Computed values

monoclinic CoNb4C2S4 [P2/m] | DFT-r2SCAN | energy above hull (E_hull): 14 meV/atom | cohesive energy (E_coh): 6.18 eV per atom | electronic density of states at the Fermi level N(EF): 0.27 per eV per atom | bare linear specific-heat coefficient γb: 6.9 mJ/(mol K²) | density ρ: 6.00 g/cm^3
tetragonal Sc2Ir5SiB2 [P4/mbm], element: Si | r2SCAN, harmonic, at constant volume | lattice specific heat at 298 K in the harmonic approximation (r2SCAN): 217 J/(mol K)
LaCuZnP2 [P3m1] | DFT-r2SCAN | phonon entropy at 50 K: 16.5 J/(mol K) | phonon entropy at 100 K: 55.0 J/(mol K) | phonon entropy at 200 K: 119.5 J/(mol K) | phonon entropy at 298 K: 164.0 J/(mol K) | phonon entropy at 600 K: 248.0 J/(mol K) | phonon entropy at 1000 K: 311.0 J/(mol K)
monoclinic TlBaSrCa2Cu3O9 [Pm] | DFT-r2SCAN | energy above hull (E_hull): 15 meV/atom | cohesive energy (E_coh): 4.68 eV per atom | electronic density of states at the Fermi level N(EF): 0.16 per eV per atom | bare linear specific-heat coefficient γb: 6.6 mJ/(mol K²) | density ρ: 6.25 g/cm^3 | formation energy with SOC: -1.889 eV per atom
tetragonal zirconium molybdenum nitride (Zr4MoN4) [I4/m] | PBEsol+DMFT | Sommerfeld coefficient γ: 5.958 mJ/(mol K²)
monoclinic Mg-In-Sn compound Mg2In2Sn [C2/c] | DFT-r2SCAN | energy above hull (E_hull): 111 meV/atom | cohesive energy (E_coh): 2.34 eV per atom | electronic density of states at the Fermi level N(EF): 0.37 per eV per atom | bare linear specific-heat coefficient γb: 4.35 mJ/(mol K²) | density ρ: 5.19 g/cm^3 | formation energy with SOC: -0.047 eV per atom
orthorhombic Ba-Sr-Au compound BaSr2Au4 [Immm] | DFT-r2SCAN | energy above hull (E_hull): 0.0 meV/atom | cohesive energy (E_coh): 3.59 eV per atom | electronic density of states at the Fermi level N(EF): 0.43 per eV per atom | bare linear specific-heat coefficient γb: 7.07 mJ/(mol K²) | density ρ: 8.96 g/cm^3 | formation energy with SOC: -0.815 eV per atom
orthorhombic Ba-Ir-Al compound BaIr2Al5 [Immm] | DFT-r2SCAN | energy above hull (E_hull): 0.0 meV/atom | cohesive energy (E_coh): 5.02 eV per atom | electronic density of states at the Fermi level N(EF): 0.39 per eV per atom | bare linear specific-heat coefficient γb: 7.44 mJ/(mol K²) | density ρ: 6.51 g/cm^3 | formation energy with SOC: -0.738 eV per atom
orthorhombic Ir-Cu-Ga-Al compound IrCuGaAl [Cmme] | DFT-r2SCAN | energy above hull (E_hull): 17 meV/atom | cohesive energy (E_coh): 4.92 eV per atom | electronic density of states at the Fermi level N(EF): 0.09 per eV per atom | bare linear specific-heat coefficient γb: 0.80 mJ/(mol K²) | density ρ: 10.93 g/cm^3 | formation energy with SOC: -0.544 eV per atom
AgZnGaSe3 [I-42d] | a learned potential, harmonic, at constant volume, without any electrons' part, on a structure that the potential relaxed and DFT didn't | harmonic heat capacity at 298 K by a learned potential: 141.6 J/(mol K)
cubic yttrium nickel germanide (Y3Ni6Ge2) [Im-3m] | r2SCAN, quasi-harmonic to first order, at constant pressure, with the electrons' part, if any | heat capacity at constant pressure at 300 K (r2SCAN): 271 J/(mol K)
orthorhombic cesium copper niobium telluride (Cs2Cu2NbTe4) [C222] | r2SCAN+rVV10 | energy above hull (E_hull): 63 meV/atom | cohesive energy (E_coh): 3.62 eV per atom | electronic density of states at the Fermi level N(EF): 0.23 per eV per atom | bare linear specific-heat coefficient γb: 4.86 mJ/(mol K²) | density ρ: 5.72 g/cm^3 | formation energy with SOC: -0.662 eV per atom